DFT results

VZnBi (I4/mmm) was studied in PBEsol+DMFT, where its largest lasting moment of a d shell in the paramagnet equals 0.669 μB, its largest instantaneous moment of a d shell equals 2.054 μB and its mass enhancement of the quasiparticles equals 1.589.
Within DFT (r2SCAN), diffusion of interstitial Mg in zircon-type HfSiO$_4$ (I4$_1$/amd) (+2 charge state) is found to have a migration barrier (along [0 0 1]) of 0.35 eV and a upper bound on the migration barrier (in all three dimensions) of 2.18 eV.
tetragonal Be$_2$CdHgSe$_4$ (I$\bar{4}$) was studied in DFT (PBEsol), where its lowest optical phonon at the zone centre (negative if imaginary) equals 45.76 cm⁻¹, its mean electronic relative permittivity equals 7.972 and its long-wavelength refractive index (mean over directions) equals 2.823.
CsKRb2Te2 (P-3m1) was studied in DFT (r2SCAN), where its lowest optical phonon at the zone centre (negative if imaginary) equals 39.66 cm⁻¹.